| Compound | Space group | Method | Remark | Result |
|---|---|---|---|---|
| Ba8Sr2PdAu3O16 | P-4m2 | DFT-r2SCAN | the magnetic order is undecided | net magnetic moment 1.00 μB per formula unit |
| Al15Ga5O26 | R-3m | DFT-r2SCAN | - | magnetic moment 0.00 μB per formula unit |
| RuIrF8 | C2 | r2SCAN+rVV10 | - | magnetic moment 3.0 μB/formula unit |
| KBOS | Cmc21 | r2SCAN+rVV10 | - | total magnetic moment 0.00 μB/formula unit |
| La4ON2 | R-3m | vdW-DF3-opt2 | - | magnetic moment 0.00 μB per formula unit |
| Ga2Ba3Ge4 | C2/m | DFT-r2SCAN | - | magnetic moment per formula unit 0.00 μB |
| Cr21KS36 | P-3m1 | DFT-r2SCAN | the magnetic order is undecided | total magnetic moment per formula unit 55.00 μB |
| Bi2Y3Se | P-3m1 | r2SCAN+rVV10 | - | magnetic moment 0.00 μB/formula unit |
| SiSe3 | P21 | r2SCAN+rVV10 | - | total magnetic moment per formula unit 0.00 μB |
| Ru4Co3 | R-3m | DFT-r2SCAN | - | total magnetic moment 7.04 μB/formula unit |
| MnCoCSe | Pmn21 | optB86b-vdW | another spin order may be lower | total spin moment per formula unit 1.92 μB |
| VCo | Pm-3m | HSEsol | - | total magnetic moment 1.99 μB per formula unit |